crystal; symmetry; functional; remark; result
PbGe2O6; P321, #150; r²SCAN; -; magnetic moment 0.00 μB per formula unit
TaMnRh2; P4/mmm, #123; GGA-PBEsol; another spin order may be lower; total magnetic moment 2.17 μB per formula unit
Nb2Co7; C2/m, #12; PBEsol+SOC; another spin order may be lower; net moment 5.53 μB/formula unit
PuBi; Fm-3m; BEEF-vdW; not the ground state; total spin moment per formula unit 5.11 μB
WF4; P-1, #2; r²SCAN; -; net magnetisation per formula unit 0.00 μ_B
LaP2; Cc, #9; r²SCANh; -; net moment per formula unit 0.00 μB
BaCuB2O5; C2, #5; r²SCAN+rVV10; in its own antiferromagnetic order; magnetic moment per formula unit 0.00 μB
Ta5W17Ge2; P4mm; r²SCAN; -; total spin moment per formula unit 0.00 μB
CsKPtP2; Pc, #7; r²SCAN; -; total magnetic moment 0.00 μB per formula unit
Pb5Zn8S8; P3m1; r²SCAN; -; magnetic moment 0.00 μB per formula unit
Co4PtCu; Pmm2, #25; HSE12; "doubtful: the cell isn't fully relaxed; another spin order may be lower"; net moment per formula unit 8.77 μB
CsFeSiO4; F-43m, #216; r²SCAN+U; -; magnetic moment 0.00 μB per formula unit
Hg2SnSiP4; I-4; r²SCAN; -; net magnetisation 0.00 μB per formula unit
CrFe2Rh3; Cmmm, #65; r²SCAN; -; total magnetic moment 9.07 μB per formula unit
MgBe3Se4; Amm2, #38; r²SCAN+rVV10; -; net moment 0.00 μB/formula unit
Mn4PdTe4; I-42m; r²SCAN+rVV10; -; net moment 0.00 μB/formula unit
MgTa3H4; P2/m, #10; r²SCAN; -; total spin moment 0.00 μB/formula unit
La4MgO4Te3; R-3m, #166; r²SCAN; -; net moment per formula unit 0.00 μB
Na2O2; P63/mmc; r²SCAN; -; net magnetic moment 0.00 μB per formula unit
Sc3InO; Pm-3m, #221; r²SCAN; -; total spin moment 0.00 μB per formula unit
Ir2Si; Pnma, #62; DFT-LDA; -; total magnetic moment per formula unit 0.00 μB
MnPd7; Fm-3m, #225; r²SCAN; -; magnetic moment 6.43 μB per formula unit
RhTi3V4S14; P3, #143; r²SCAN; -; magnetic moment 7.00 μB/formula unit
RbNiNpS3; P21/m, #11; r²SCAN+rVV10; -; net magnetic moment 0.00 μB per formula unit